Computed values

compound & method & remark & result \\
\hline
Cd(0001) on ZrO2(101) (tetragonal zirconia structure) & r²SCAN+rVV10 & this method failed a lab check: a work of adhesion's change between two substrates & work of separation W_sep 0.53 J/m2; min(W_sep, 2γ_metal) 0.53 J/m2; contact angle θ 82 deg \\
h-YInO3(10-10) with a cubic SnTe(100) overlayer & r²SCAN+rVV10 & - & work of separation W_sep 1.09 J/m2; shortest interatomic distance across the interface 2.14 Å; interface dipole barrier 0.998 eV \\
hexagonal AlN(11-20) with a fcc Ag(110) overlayer, fit 2 & r²SCAN+rVV10 & this method failed a lab check: work of separation & work of separation W_sep 1.14 J/m2 \\
Fm-3m Al(100) on 4H SiC(10-10) & r²SCAN+rVV10 & this method failed a lab check: work of separation & work of separation W_sep 2.91 J/m2 \\
tetragonal AlGaAs2(112) [zincblende (110)] with a tetragonal FePt(001) overlayer & r²SCAN+rVV10 & this method failed a lab check: work of separation & work of separation W_sep 2.47 J/m2 \\
cubic TiN(100) with a L12 ScRh3(100) overlayer & r²SCAN+rVV10 & - & work of separation W_sep 2.88 J/m2; shortest interatomic distance across the interface 2.23 Å; contact potential 2.20 eV \\
hexagonal CdS(10-10) with a hexagonal MnSb(10-11) overlayer & r²SCAN+rVV10 & this method failed a lab check: work of separation & work of separation W_sep 1.08 J/m2 \\
orthorhombic SrHfO3(010) with a cubic VN(100) overlayer & r²SCAN+rVV10 & this method failed a lab check: work of separation & work of separation W_sep 2.24 J/m2 \\
D022 NbGa3(001) with an orthorhombic Ta3S2(010) overlayer & r²SCAN+rVV10 & - & work of separation W_sep 0.83 J/m2; shortest interatomic distance across the interface 2.45 Å; contact potential 0.54 eV \\
orthorhombic MgSiN2(010) with a fcc Au(111) overlayer & r²SCAN+rVV10 & this method failed a lab check: work of separation & work of separation W_sep 1.28 J/m2 \\
hexagonal WS2(0001) with a B2 HoRh(111) overlayer & r²SCAN+rVV10 & this method failed a lab check: work of separation & work of separation W_sep 1.24 J/m2 \\
Fm-3m Al(100) on Fd-3m Ti2C(100), fit 2 & r²SCAN+rVV10 & - & work of separation W_sep 2.79 J/m2; shortest interatomic distance across the interface 2.04 Å; contact potential 0.368 eV \\
tetragonal BPO4(100) with a cubic LaTe(100) overlayer & r²SCAN+rVV10 & this method failed a lab check: work of separation & work of separation W_sep 0.590 J/m2 \\
cubic BaO(100) with a cubic K2Se(110) overlayer, fit 2 & r²SCAN+rVV10 & - & work of separation W_sep 0.373 J/m2; shortest interatomic distance across the interface 2.89 Å; interface dipole barrier 0.380 eV \\
Ru(0001) on BiOCl(001) (matlockite structure) & r²SCAN+rVV10 & this method failed a lab check: a work of adhesion's change between two substrates & work of separation W_sep 0.63 J/m2; min(W_sep, 2γ_metal) 0.63 J/m2; contact angle θ 144 deg \\
tetragonal BaHfN2(001) with a tetragonal BaZrN2(001) overlayer & r²SCAN+rVV10 & - & work of separation W_sep 1.46 J/m2; shortest interatomic distance across the interface 2.75 Å; interface dipole barrier 0.0168 eV \\
tetragonal Sr2TiO4(001) with an orthorhombic CaTiO3(010) overlayer & r²SCAN+rVV10 & - & work of separation W_sep 2.87 J/m2; shortest interatomic distance across the interface 1.97 Å; interface dipole barrier 2.81 eV \\
hexagonal MgTe(10-10) with a cubic TaN(100) overlayer & r²SCAN+rVV10 & this method failed a lab check: work of separation & work of separation W_sep 0.87 J/m2 \\
monoclinic PrCuS2(001) with a tetragonal TeO2(110) overlayer & r²SCAN+rVV10 & - & work of separation W_sep 1.18 J/m2; shortest interatomic distance across the interface 2.37 Å; interface dipole barrier -0.88 eV \\
orthorhombic Na3AgO2(001) with an orthorhombic PdS2(001) overlayer & r²SCAN+rVV10 & - & work of separation W_sep 0.45 J/m2; shortest interatomic distance across the interface 2.81 Å; interface dipole barrier 2.27 eV \\
palmierite-type Ba3V2O8(0001) with a cubic NaBr(100) overlayer & r²SCAN+rVV10 & - & work of separation W_sep 0.395 J/m2; shortest interatomic distance across the interface 2.22 Å; interface dipole barrier 1.94 eV \\
R-3c Ga2O3(01-12) on Fm-3m ZrO2(110) & r²SCAN+rVV10 & - & work of separation W_sep 2.02 J/m2; shortest interatomic distance across the interface 1.88 Å; interface dipole barrier 0.977 eV \\
Fm-3m CsF(110) on I-42d CuInS2(101) & r²SCAN+rVV10 & - & work of separation W_sep 0.704 J/m2; shortest interatomic distance across the interface 2.05 Å; interface dipole barrier -2.25 eV \\
δ-Ni2Si(100) with an orthorhombic PtSi(011) overlayer & r²SCAN+rVV10 & - & work of separation W_sep 3.13 J/m2; shortest interatomic distance across the interface 2.20 Å; contact potential 0.451 eV \\
tetragonal BaWO4(001) with a TiSi2(010) (Cmcm) overlayer & r²SCAN+rVV10 & this method failed a lab check: work of separation & work of separation W_sep 1.39 J/m2 \\
monoclinic ZrO2(110) with a tetragonal MoO2(100) overlayer & r²SCAN+rVV10 & this method failed a lab check: work of separation & work of separation W_sep 1.32 J/m2 \\
Fm-3m Li2O(111) on I-42d CuInS2(101) & r²SCAN+rVV10 & - & work of separation W_sep 0.488 J/m2; shortest interatomic distance across the interface 2.07 Å; interface dipole barrier -2.19 eV \\
cubic YZn(110) with a Heusler Co2MnGe(110) overlayer & r²SCAN+rVV10 & - & work of separation W_sep 2.90 J/m2; shortest interatomic distance across the interface 2.42 Å; contact potential 0.92 eV \\
monoclinic ScAl3N4(010) [wurtzite (11-20)] with a rhombohedral YOF(0001) overlayer & r²SCAN+rVV10 & - & work of separation W_sep 0.90 J/m2; shortest interatomic distance across the interface 1.77 Å; interface dipole barrier -0.88 eV \\
tetragonal FePt(001) with a cubic NbO(100) overlayer & r²SCAN+rVV10 & - & work of separation W_sep 4.26 J/m2; shortest interatomic distance across the interface 2.06 Å; contact potential -1.09 eV \\
CuAu(101) bonded to V-ended V2AlC(0001) (211 MAX type) & r²SCAN+rVV10 & - & work of separation W_sep 4.08 J/m2; min(W_sep, 2γ_metal) 2.81 J/m2; contact angle θ 0 deg; vertical distance across the interface 2.14 Å \\
cubic GaN(110) with a cubic SrTiO3(110) overlayer & r²SCAN+rVV10 & - & work of separation W_sep 1.52 J/m2; shortest interatomic distance across the interface 1.85 Å; interface dipole barrier -0.85 eV \\